We ran r²SCAN on trigonal MgAl2Ge2 [No. 164] and found that its volume of the unit cell is 98.40 Å³ and its number of atoms in the cell is 5.

We ran GGA-PBEsol on tetragonal Ba2Sr2Ga12Al3In [No. 107] and found that its volume of the unit cell is 887.0 Å³ and its number of formula units Z is 2.

When rhombohedral SiGe7N16 [No. 148] is calculated with GGA-PBEsol, the volume of the unit cell (hexagonal axes) is 605.8 Å³ and the number of formula units Z is 3.

When zinc blende MnS is calculated with vdW-DF2, the volume of the unit cell is 176.8 Å³, the number of atoms in the cell is 8 and the volume per atom is 22.10 Å³.